Q: What does r²SCAN give for Al2(Se2O5)(SeO3)2 in Pc, No. 7?
A: The phonon contribution to the Helmholtz free energy (T = 50 K) is 76 meV atom⁻¹, the phonon contribution to the Helmholtz free energy (T = 100 K) is 75 meV atom⁻¹, the phonon contribution to the Helmholtz free energy (T = 200 K) is 66 meV atom⁻¹, the phonon contribution to the Helmholtz free energy (T = 298 K) is 51 meV atom⁻¹, the phonon contribution to the Helmholtz free energy (T = 600 K) is -29 meV atom⁻¹ and the phonon contribution to the Helmholtz free energy (T = 1000 K) is -189 meV atom⁻¹.